Computed values

1. Zn3In2Te6 in R3, at 600 K: r2SCAN+rVV10 phonon frequency below which 50% of the heat is carried for a grain size of 100 nm 32 cm^-1, phonon frequency below which 90% of the heat is carried for a grain size of 100 nm 58 cm^-1
2. TlVO(SO4)2 in P212121, thallium self-interstitial (Tl(i)): r2SCAN with HSE06 band edges (remark: further charges may be stable) zero-phonon transition energy for hole capture by the q = 0 defect 1.88 eV, relaxation energy for hole capture in charge state 0 0.60 eV, mean phonon energy Eph for capture of a hole by the 0 charge state 91 meV, classical barrier for nonradiative hole capture in charge state 0 0.69 eV, peak emission energy Eem for hole capture at charge 0 (if radiative) 1.29 eV, emission bandwidth at 300 K for hole capture by a center of charge 0 0.56 eV
3. TaVAu4Ni2 in C222, on the lattice of TaVPt4Ni2: PBEsol N(E) within ~0.2 eV of EF 0.879 states/eV per atom, spin polarization near the Fermi level 31.48 %, maximum atom-resolved spin moment 1.705 Bohr magnetons
4. ZrNi2Si2 in I4/mmm: BLYP N(E) within ~0.4 eV of EF 0.606 states/eV per atom
5. La3ZnAlS7 in P63: r2SCAN F_vib including zero-point energy at 50 K 37 meV per atom, F_vib including zero-point energy at 100 K 34 meV per atom, F_vib including zero-point energy at 200 K 16 meV per atom, F_vib including zero-point energy at 298 K -11 meV per atom, F_vib including zero-point energy at 600 K -137 meV per atom, F_vib including zero-point energy at 1000 K -362 meV per atom
6. Cmcm Pd3Te2(010) on I-42d CaGeN2(001): r2SCAN+rVV10 with HSE06 band edges (remark: this method failed a lab check: a barrier's change between two metals on one substrate) ΦBn 2.73 eV, ΦBp 1.28 eV
7. SrCa4P8 in C2/m: HSE06 theoretical energy gap 1.87 eV
8. Mg2VF6 in P42/mnm: r2SCAN+U mean V spin moment together with the spin it induces in its surroundings 3 Bohr magnetons
9. C2O5F2 in P41212: HSE06 theoretical minimum direct band gap 7.24 eV, theoretical Eg^SOC 7.20 eV
10. MnGe2 in I4/mcm: PBEsol N(E) within ~0.2 eV of EF 0.613 states/eV per atom, spin polarization near the Fermi level 1.42 %, maximum atom-resolved spin moment 1.521 Bohr magnetons, MAE (positive for easy axis) -0.031 meV per atom, K_MCA (> 0 for an easy axis) -0.357 MJ/m³, local orbital moment on the most magnetic species 0.021 Bohr magnetons
11. beta-silicon nitride in P63/m, complex formed by antisite silicon on the nitrogen sublattice and interstitial oxygen (Si(N)–O(i)): HSE06 (remark: Si_N–O_i can rearrange into a lower defect; the host may rearrange around O_i(-2)) complex binding energy (> 0 is attractive) for Fermi energy at mid-gap 3.25 eV, complex binding energy (> 0 is attractive) for Fermi energy at the conduction band edge -0.01 eV
12. Ba2PdO3 in Immm: HSE06+SOC intrinsic Saa(900 K) 611 μV/K, intrinsic Seebeck coefficient along the b axis at 900 K -804 μV/K, intrinsic Scc(900 K) -1016 μV/K